Calculated properties

formula; space group; functional; result
TbPmTl2S4; No. 10; r²SCAN+rVV10; mean energy of the filled sulfur 3p states measured from the valence band edge -2.53 eV
Fr2BiCuCl6; Fm-3m; r²SCAN+rVV10; mean energy of the filled chlorine 3p states measured from the valence band edge -3.69 eV
LiBa3US6; R-3c; r²SCAN+rVV10; mean energy of the filled sulfur 3p states measured from the valence band edge -1.92 eV
Al2TiI4Br4; C2/m; r²SCAN+U+rVV10; mean energy of the filled bromine 4p states measured from the valence band edge -3.02 eV
SnCs2Br4Cl2; No. 12; r²SCAN+rVV10; "mean energy of the filled bromine 4p states measured from the valence band edge -1.20 eV; 3p-projected electron count per Cl site in the occupied bands 5.5; mean energy of the filled chlorine 3p states measured from the valence band edge -1.70 eV"
Tl4I3Br; No. 13; r²SCAN+rVV10; mean energy of the filled bromine 4p states measured from the valence band edge -2.19 eV
Bi6PbMg8; No. 148; r²SCAN+rVV10; mean energy of the filled bismuth 6p states measured from the valence band edge -2.25 eV
TlV5S8; Cm; DFT (r2SCAN); mean energy of the filled sulfur 3p states measured from the valence band edge -3.67 eV
LaAgLi2Br6; No. 146; r²SCAN+rVV10; mean energy of the filled bromine 4p states measured from the valence band edge -1.95 eV
GaCs2Sb2; No. 62; r²SCAN+rVV10; "mean energy of the filled antimony 5s states measured from the valence band edge -8.37 eV; 5p-projected electron count per Sb site in the occupied bands 3.9; mean energy of the filled antimony 5p states measured from the valence band edge -1.46 eV"
PaMgRb2Se4; No. 10; r²SCAN+rVV10; mean energy of the filled selenium 4p states measured from the valence band edge -2.95 eV
GaKFr2Cl6; No. 225; r²SCAN+rVV10; mean energy of the filled chlorine 3p states measured from the valence band edge -1.09 eV
K2LiPuCl6; P21/c; r²SCAN+U; mean energy of the filled chlorine 3p states measured from the valence band edge -2.69 eV
K3SnTe3; P21/c; r²SCAN+rVV10; "mean energy of the filled tellurium 5s states measured from the valence band edge -9.98 eV; 5p-projected electron count per Te site in the occupied bands 4.9; mean energy of the filled tellurium 5p states measured from the valence band edge -1.21 eV"
Cs3SbSeS3; No. 161; r²SCAN+rVV10; "mean energy of the filled selenium 4p states measured from the valence band edge -0.75 eV; 3p-projected electron count per S site in the occupied bands 4.9; mean energy of the filled sulfur 3p states measured from the valence band edge -1.18 eV"
HgNpSnBr6; P312; r²SCAN+rVV10; "mean energy of the filled tin 5s states measured from the valence band edge -5.69 eV; 5p-projected electron count per Sn site in the occupied bands 1.4; 4p-projected electron count per Br site in the occupied bands 5.3; mean energy of the filled bromine 4p states measured from the valence band edge -3.14 eV"